Simulation summary

When post-perovskite Fe2O3 [Cmcm] is calculated with r²SCAN+U, the magnetisation μ0M is 0.00 T and the min(E_non-FM) − EFM is -174 meV per magnetic atom. In experiments on Fe2O3 (γ, inverse spinel, Fd-3m), the saturation magnetisation is 0.519 T.